First-principles data

Formula & Space group & System & Method & Share of the lattice thermal conductivity that is tunnelling between modes at 300 K by the Boltzmann equation in a learned potential, with one element's mass changed [%] & Share of the heat-carrying phonons' scattering that is by four-phonon collisions at 300 K by the Boltzmann equation in a learned potential, with one element's mass changed [%] & Free path beyond which half of the heat is carried at 300 K by the Boltzmann equation in a learned potential, with one element's mass changed [nm] & Lattice thermal conductivity along a at 300 K by the Boltzmann equation in a learned potential, with one element's mass changed [W/(m K)] & Lattice thermal conductivity along b at 300 K by the Boltzmann equation in a learned potential, with one element's mass changed [W/(m K)] & Lattice thermal conductivity along c at 300 K by the Boltzmann equation in a learned potential, with one element's mass changed [W/(m K)] \\
\hline
Cd2Sn3O8 & C2/m & temperature: 300, mass of: Cd, mass: 300.0 & Boltzmann equation in PET-MAD, on a structure that the potential relaxed and DFT didn't, with Cd's mass set to 300 & 4.53 & 6.6 & 36.9 & 4.55 & 5.68 & 7.33 \\